Calculated properties

* tetragonal intermetallic RuRhPt (I4mm): r2SCAN mean Bader charge (Ru) 0.30 e, mean Bader charge (Rh) 0.01 e, mean Bader charge (Pt) -0.31 e
* TiOs3Be8 (P3m1): r2SCAN mean Bader charge (Ti) 1.42 e, mean Bader charge (Os) -3.27 e
* SrLa2As3 (P-3m1): r2SCAN+rVV10 mean Bader charge (Sr) 1.43 e, mean Bader charge (La) 1.66 e, mean Bader charge (As) -1.58 e
* double perovskite Gd2MgTiO6: r2SCAN mean Bader charge (Gd) 2.16 e, mean Bader charge (Mg) 1.75 e, mean Bader charge (Ti) 2.32 e, mean Bader charge (O) -1.40 e
* C17H17I2N2P (P-1): r2SCAN+rVV10 mean Bader charge (C) 0.00 e, mean Bader charge (H) 0.07 e, mean Bader charge (P) 1.73 e, mean Bader charge (N) -1.30 e, mean Bader charge (I) -0.21 e
* triclinic C12H8N2O9P2VZn2 (P-1): r2SCAN+rVV10 mean Bader charge (N) -1.35 e, mean Bader charge (H) 0.11 e, mean Bader charge (Zn) 1.39 e, mean Bader charge (V) 2.10 e, mean Bader charge (C) 0.17 e, mean Bader charge (P) 3.87 e
* monoclinic KTl5Br6 (potassium thallium bromide) (C2/m): r2SCAN+rVV10 mean Bader charge (K) 0.84 e, mean Bader charge (Tl) 0.67 e, mean Bader charge (Br) -0.70 e
* hexagonal intermetallic CaLa5Ga3 (P63/mcm): r2SCAN mean Bader charge (Ca) 1.21 e, mean Bader charge (La) 0.87 e, mean Bader charge (Ga) -1.86 e
* Y2Ni4Ge3P (P4mm): r2SCAN mean Bader charge (Y) 1.73 e, mean Bader charge (Ni) -0.28 e, mean Bader charge (Ge) -0.48 e, mean Bader charge (P) -0.91 e
* orthorhombic OsCl2F2 (Cmmm): r2SCAN+rVV10 mean Bader charge (Os) 1.84 e, mean Bader charge (Cl) -0.31 e, mean Bader charge (F) -0.61 e
* tetragonal intermetallic Ba3YZn4 (P4/mmm): r2SCAN mean Bader charge (Ba) 1.02 e, mean Bader charge (Y) 1.47 e, mean Bader charge (Zn) -1.14 e
* orthorhombic Tm2Te3 (thulium telluride) (Fddd): r2SCAN+rVV10 mean Bader charge (Tm) 1.79 e, mean Bader charge (Te) -1.19 e
* trigonal CaRuIrP2 (calcium ruthenium iridium phosphide) (P3221): r2SCAN mean Bader charge (Ca) 1.46 e, mean Bader charge (Ru) -0.17 e, mean Bader charge (Ir) -0.59 e, mean Bader charge (P) -0.35 e
* orthorhombic Rb4PbP2Se8 (Ibam): r2SCAN+rVV10 mean Bader charge (Rb) 0.81 e, mean Bader charge (Pb) 1.05 e, mean Bader charge (P) 0.53 e, mean Bader charge (Se) -0.67 e
* orthorhombic intermetallic Sc3Mg2Hf2 (Cmmm): r2SCAN mean Bader charge (Sc) 0.86 e, mean Bader charge (Mg) -0.10 e, mean Bader charge (Hf) -1.20 e
* triclinic Cs2Np3O8(SeO3)2 (P-1): r2SCAN+U mean Bader charge (Cs) 0.92 e, mean Bader charge (Np) 2.90 e, mean Bader charge (Se) 2.09 e, mean Bader charge (O) -1.05 e
* monoclinic intermetallic Sc4Mg5Pd2 (P2/m): r2SCAN mean Bader charge (Sc) 1.28 e, mean Bader charge (Mg) 0.10 e, mean Bader charge (Pd) -2.82 e
* orthorhombic V2CrGe6 (vanadium chromium germanide) (C222): r2SCAN mean Bader charge (V) 0.94 e, mean Bader charge (Cr) 0.69 e, mean Bader charge (Ge) -0.43 e
* tetragonal AcSbOS2 (P4/nmm): r2SCAN+rVV10 mean Bader charge (Ac) 2.19 e, mean Bader charge (Sb) 1.24 e, mean Bader charge (O) -1.42 e, mean Bader charge (S) -1.01 e
* monoclinic RhI2Br (C2/m): r2SCAN+rVV10 mean Bader charge (Rh) 0.42 e, mean Bader charge (I) -0.05 e, mean Bader charge (Br) -0.33 e
* cubic intermetallic La3Rh4Sn4 (I-43m): r2SCAN mean Bader charge (La) 1.39 e, mean Bader charge (Rh) -0.90 e, mean Bader charge (Sn) -0.14 e
* tetragonal Ca2CoCu3Ge4 (calcium cobalt copper germanide) (P-4m2): r2SCAN mean Bader charge (Ca) 1.40 e, mean Bader charge (Co) -0.07 e, mean Bader charge (Cu) -0.30 e, mean Bader charge (Ge) -0.46 e
* tetragonal intermetallic ScAg4Zn5 (P4/mmm): r2SCAN mean Bader charge (Sc) 1.39 e, mean Bader charge (Ag) -0.32 e, mean Bader charge (Zn) -0.02 e
* monoclinic Y6AsS5 (C2/m): r2SCAN mean Bader charge (Y) 1.75 e, mean Bader charge (As) -2.00 e, mean Bader charge (S) -1.70 e